| formula | symmetry | method | result |
|---|---|---|---|
| wurtzite LaN | - | r²SCAN with spin–orbit coupling | valence-band spin-splitting energy 8 meV; spin-splitting energy ΔE (CB) 0.00 meV |
| C5H3ClCuNS | P21/c | r²SCAN with spin–orbit coupling | valence-band spin-splitting energy 0.00 meV; valence-band linear Rashba/Dresselhaus spin-splitting coefficient 0.00 eV Å; spin-splitting energy ΔE (CB) 0.00 meV; spin-splitting coefficient α for conduction electrons 0.00 eV Å |
| AgBiO2 | P21/m | r²SCAN with spin–orbit coupling | valence-band spin-splitting energy 0.00 meV; valence-band linear Rashba/Dresselhaus spin-splitting coefficient 0.00 eV Å; spin-splitting energy ΔE (CB) 0.00 meV; spin-splitting coefficient α for conduction electrons 0.00 eV Å |
| APP-II (NH4PO3) | - | r²SCAN with spin–orbit coupling | valence-band spin-splitting energy 1 meV; spin-splitting energy ΔE (CB) 0.00 meV |
| BaGa2I4 | C2/m | r²SCAN with spin–orbit coupling | valence-band spin-splitting energy 0.00 meV; valence-band linear Rashba/Dresselhaus spin-splitting coefficient 0.00 eV Å; spin-splitting energy ΔE (CB) 0.00 meV; spin-splitting coefficient α for conduction electrons 0.00 eV Å |
| RaScAtO6 | P312 | r²SCAN with spin–orbit coupling | valence-band spin-splitting energy 12 meV; valence-band linear Rashba/Dresselhaus spin-splitting coefficient 0.15 eV Å; spin-splitting energy ΔE (CB) 0.00 meV |
| K3YIn2O6 | C2/m | r²SCAN with spin–orbit coupling | valence-band spin-splitting energy 0.00 meV; valence-band linear Rashba/Dresselhaus spin-splitting coefficient 0.00 eV Å; spin-splitting energy ΔE (CB) 0.00 meV; spin-splitting coefficient α for conduction electrons 0.00 eV Å |
| HgCdSe2 | P3m1 | r²SCAN with spin–orbit coupling | valence-band spin-splitting energy 0.00 meV; valence-band linear Rashba/Dresselhaus spin-splitting coefficient 0.18 eV Å; spin-splitting energy ΔE (CB) 7 meV; spin-splitting coefficient α for conduction electrons 1.5 eV Å |
| BaSrLaNbO6 | P222 | r²SCAN with spin–orbit coupling | valence-band spin-splitting energy 2 meV; spin-splitting energy ΔE (CB) 0.00 meV |
| TlCaSCl | R3m | r²SCAN with spin–orbit coupling | valence-band spin-splitting energy 0.00 meV; spin-splitting energy ΔE (CB) 140 meV; spin-splitting coefficient α for conduction electrons 0.52 eV Å |
| C15H8Cl4N2O | P-1 | r²SCAN with spin–orbit coupling | valence-band spin-splitting energy 0.00 meV; valence-band linear Rashba/Dresselhaus spin-splitting coefficient 0.00 eV Å; spin-splitting energy ΔE (CB) 0.00 meV; spin-splitting coefficient α for conduction electrons 0.00 eV Å |
| CsNaThBr6 | P-31c | r²SCAN with spin–orbit coupling | valence-band spin-splitting energy 0.00 meV; valence-band linear Rashba/Dresselhaus spin-splitting coefficient 0.00 eV Å; spin-splitting energy ΔE (CB) 0.00 meV; spin-splitting coefficient α for conduction electrons 0.00 eV Å |
| Li7N2Br | Cmmm | r²SCAN with spin–orbit coupling | valence-band spin-splitting energy 0.00 meV; valence-band linear Rashba/Dresselhaus spin-splitting coefficient 0.00 eV Å; spin-splitting energy ΔE (CB) 0.00 meV; spin-splitting coefficient α for conduction electrons 0.00 eV Å |
| glauberite Na2Ca(SO4)2 | - | r²SCAN with spin–orbit coupling | valence-band spin-splitting energy 0.00 meV; valence-band linear Rashba/Dresselhaus spin-splitting coefficient 0.00 eV Å; spin-splitting energy ΔE (CB) 0.00 meV; spin-splitting coefficient α for conduction electrons 0.00 eV Å |
| Ag2Ga2Se3S | C2 | r²SCAN with spin–orbit coupling | valence-band spin-splitting energy 21 meV; valence-band linear Rashba/Dresselhaus spin-splitting coefficient 0.33 eV Å; spin-splitting energy ΔE (CB) 1 meV; spin-splitting coefficient α for conduction electrons 0.10 eV Å |
| BaSn2P2 | P42mc | r²SCAN with spin–orbit coupling | valence-band spin-splitting energy 110 meV; spin-splitting energy ΔE (CB) 0.00 meV |